Computed values

r2SCAN predicts that La2Fe2O7 (Fd-3m) has a volume of 12.6 Å³/atom.

mBEEF gives Ti5MoSi4 (P4/m) a volume of 14.7 Å³/atom.

HSE06 gives Pd4Ni (I4/mmm) (uniaxial strain ε = +1% along [110]) a volume of 14.4 Å³/atom.

PET-OMat-S (machine-learned potential) predicts that MgZn3Te4 (P-4m2) has a volume of 30.8 Å³/atom.